r²SCAN+U predicts that F5 Mg1 Mo1 (C2/c) has a unit-cell volume (Z = 4) of 377.2 Å³.
GGA-PBEsol predicts that chalcopyrite CdSiAs2 has a unit-cell volume (16 atoms) of 380.6 Å³.